{"compound": "B2S2O9", "space_group": "C2", "method": "G0W0 from r²SCAN", "calculated band gap by G0W0 [eV]": 11.04}
{"compound": "C12H7CuN6O2", "space_group": "P21", "method": "r²SCAN+rVV10 shifted to the HSE06 gap", "refractive index at 589 nm (at 50° from a)": 2.00, "refractive index at 589 nm (along b)": 2.28, "refractive index at 589 nm (at 36° from c)": 2.37}
{"compound": "Fe(SeO4)F", "space_group": "C2/c", "system": "at 600 K", "method": "r²SCAN+U", "median speed (heat carriers along the best direction) [km/s]": 2.4, "median lifetime (heat carriers along the best direction) [ps]": 1.7}
{"compound": "Li2B2S5", "space_group": "Cmcm", "method": "HSE06", "electronic permittivity": 3.71, "refractive index": 1.93, "birefringence": 0.371, "reflectance below the gap": 0.100, "electronic polarisability [Å³ per formula unit]": 20.2}
{"compound": "Ga on AlSb(001)", "method": "r2SCAN", "interface energy [J/m²]": 0.365}
{"compound": "Mg5HgSe4Te2", "space_group": "P3m1", "method": "SevenNet-0 (machine-learned potential)", "elastic constant C44 [GPa]": 12.41, "Poisson's ratio (Hill average)": 0.348, "longitudinal speed of sound in a polycrystal [km/s]": 3.781, "transverse speed of sound in a polycrystal [km/s]": 1.825, "elastic Debye temperature [K]": 196.8}
{"compound": "CsKBi2O4", "space_group": "C2", "method": "HSE06", "calculated band gap [eV]": 3.18}
{"compound": "CH4N2Te", "space_group": "Pnma", "method": "r²SCAN+D3(BJ)-ATM+SOC", "volume [Å³ per atom]": 13.7}
{"compound": "Ir5Pt", "space_group": "Cmmm", "system": "+1% biaxial strain in the (001) plane", "method": "HSE06", "calculated band gap [eV]": 0.00}
{"compound": "Mg2Mn3O8", "space_group": "R-3m", "method": "r²SCAN+U", "effective density of valence states at 300 K [per cm³]": 2.5e+20, "distance to the next valence band of its spin [eV]": 0.00, "distance to the valence top of the other spin [eV]": 0.17}
{"compound": "C20H18F2N2O4", "space_group": "P-1", "system": "at 1 GPa", "method": "HSE06+D3(BJ)", "remark": "doubtful: the cell isn't fully relaxed", "volume [Å³ per atom]": 8.4}
{"compound": "Ba3B10O17Br2", "space_group": "C2/c", "method": "r2SCAN", "energy of formation [eV per atom]": -2.76}
{"compound": "Cu2BeGeSe4", "space_group": "I-4", "method": "r2SCAN", "shear modulus [GPa]": 37, "Young's modulus [GPa]": 94}
{"compound": "tiemannite (mercuric selenide)", "method": "LDA", "bulk modulus [GPa]": 58, "expt.": "bulk modulus = 50 GPa (zincblende)"}
{"compound": "HfVB4", "space_group": "Immm", "method": "r2SCAN", "quadrupole coupling size (V) [MHz]": 2.66, "highest NQR line (V) [MHz]": 0.540, "field gradient Vzz (B) [×10²¹ V/m²]": 0.46, "field gradient's asymmetry (B)": 0.64, "quadrupole coupling size (B) [MHz]": 0.456, "highest NQR line (B) [MHz]": 0.243}
{"compound": "Zr3PTe3", "space_group": "P2_1/m", "method": "r²SCAN+rVV10", "electrons per atom (filled shells, Zr 4d)": 3.1, "band centre from the Fermi level (filled shells, Zr 4d) [eV]": -3.01, "electrons per atom (filled shells, P 3p)": 3.7, "band centre from the Fermi level (filled shells, P 3p) [eV]": -4.41, "electrons per atom (filled shells, Te 5s)": 1.8, "band centre from the Fermi level (filled shells, Te 5s) [eV]": -11.57}
{"compound": "Ag3AuZn6", "space_group": "P21/m", "method": "r2SCAN", "mean Bader basin volume (Ag) [Å³]": 17.7, "mean Bader basin volume (Au) [Å³]": 19.9, "mean Bader basin volume (Zn) [Å³]": 13.4}
{"compound": "BaPr2NiO5", "space_group": "Immm", "method": "r2SCAN", "mean spins with what they induce (Ni) [μB]": 1.91}
{"compound": "Sr3O2(SO4)", "space_group": "Cmc2_1", "method": "r²SCAN shifted to the HSE06 gap", "refractive index at long wavelengths": 1.68, "electronic permittivity": 2.81, "refractive index at 589 nm": 1.70, "birefringence at long wavelengths": 0.035, "birefringence at 589 nm": 0.038, "Abbe number": 43}
{"compound": "C4H2O4Pb", "space_group": "P2_1/c", "method": "r²SCAN+rVV10", "elastic constant (C44) [GPa]": 15.3, "elastic constant (C55) [GPa]": 14.7, "elastic constant (C66) [GPa]": 12.1, "elastic constant (C15) [GPa]": 2.9, "elastic constant (C25) [GPa]": -1.0, "elastic constant (C35) [GPa]": 6.9}
{"compound": "BaFeAl3", "space_group": "Pm-3m", "method": "r2SCAN", "calculated band gap [eV]": 0.00}
{"compound": "D03 tricopper antimonide", "method": "r2SCAN", "reflectance (450 nm) [%]": 69, "reflectance (550 nm) [%]": 69, "reflectance (633 nm) [%]": 67, "reflectance (650 nm) [%]": 65}
{"compound": "GaSBr", "space_group": "Pmn21", "method": "r²SCAN+rVV10", "electron mass within layers [m_e]": 0.32, "electron density of states mass [m_e]": 0.38, "effective density of conduction states at 300 K [per cm³]": 5.9e+18, "distance to the next conduction band [eV]": 0.36, "hole mass [m_e]": 1.2, "hole mass within layers [m_e]": 0.83}
{"compound": "Mn2FePtNi4", "space_group": "Cmmm", "method": "MACE-MPA-0 (machine-learned potential)", "remark": "doubtful: it relaxed to a cell whose proportions differ from the given one's by over 8%", "transverse speed of sound in a polycrystal [km/s]": 2.781, "elastic Debye temperature [K]": 400.0}
{"compound": "cesium orthotitanate(01-1) surface", "space_group": "P-1", "method": "r2SCAN", "surface energy [J/m²]": 0.25}
{"compound": "CsLaS2", "space_group": "R-3m", "system": "holes", "method": "r²SCAN + spin-orbit coupling", "Seebeck coefficient at 900 K (doping 1e+18 per cm³) [μV/K]": 849, "Seebeck coefficient at 900 K (doping 1e+19 per cm³) [μV/K]": 651, "Seebeck coefficient at 900 K (doping 1e+20 per cm³) [μV/K]": 453, "Seebeck coefficient at 900 K (doping 1e+21 per cm³) [μV/K]": 258}
{"compound": "SrCaHf2O6", "space_group": "Imm2", "method": "r2SCAN", "mean longitudinal polar phonon [meV]": 60}
{"compound": "SrPtAuIn", "space_group": "R3m", "method": "r2SCAN", "mean Bader basin volume (Sr) [Å³]": 19.8, "mean Bader basin volume (Pt) [Å³]": 28.7, "mean Bader basin volume (Au) [Å³]": 28.9, "mean Bader basin volume (In) [Å³]": 21.3}
{"compound": "spinel titanium(IV) sulfide", "method": "GFN1-xTB (tight binding)", "calculated smallest direct gap [eV]": 0.275}
{"compound": "YWN3", "space_group": "C2/c", "system": "holes", "method": "HSE06 + spin-orbit coupling", "highest power factor over relaxation time (300 K) [×10¹⁰ W/(m K² s)]": 5.8, "highest power factor over relaxation time (600 K) [×10¹⁰ W/(m K² s)]": 13, "highest power factor over relaxation time (900 K) [×10¹⁰ W/(m K² s)]": 23}
{"compound": "NiPd11Tl4H3", "space_group": "P4/mmm", "method": "r2SCAN", "energy of formation [eV per atom]": -0.23}
{"compound": "Ag2NiGeS4", "space_group": "P1", "method": "r2SCAN", "elastic constant (C11) [GPa]": 76.2, "elastic constant (C12) [GPa]": 59.8, "elastic constant (C13) [GPa]": 56.7, "elastic constant (C22) [GPa]": 85.7, "elastic constant (C23) [GPa]": 58.4, "elastic constant (C33) [GPa]": 77.5}